| compound | space group | functional | reflectance (λ = 450 nm) [%] | reflectance (λ = 550 nm) [%] | reflectance (λ = 633 nm) [%] | reflectance (λ = 650 nm) [%] |
|---|---|---|---|---|---|---|
| AlNi₂Y | Pmma | r2SCAN | 54 | 56 | 60 | 62 |
| CSe₂V₂ | P3̄m1 | r2SCAN+rVV10 | 47 | 47 | 45 | 45 |
| Ag₃Mn₄O₁₂Sr | Im3̄ | r2SCAN+U | 27 | 29 | 23 | 23 |
| Pd₃SbSn₂ | Cmcm | r2SCAN | 57 | 66 | 66 | 66 |
| Ag₆AuBi | P6̄m2 | r2SCAN | 69 | 65 | 77 | 77 |
| B₂CPrPt₂ | I4/mmm | r2SCAN | 39 | 41 | 41 | 42 |
| SrYIn | I4/mmm | r2SCAN | 44 | 58 | 60 | 58 |
| B₂Co₂Mg | Fddd | r2SCAN | 41 | 44 | 52 | 53 |
| Ni₃Sc₂Zr | Cmmm | r2SCAN | 41 | 40 | 39 | 40 |
| C₂HfTi₂ | R3̄m | r2SCAN | 42 | 43 | 44 | 44 |
| PdCu4Al5 | P4/mmm | r2SCAN | 68 | 71 | 69 | 69 |
| CuGe₂SiSr₂ | Fmmm | r2SCAN | 45 | 43 | 42 | 41 |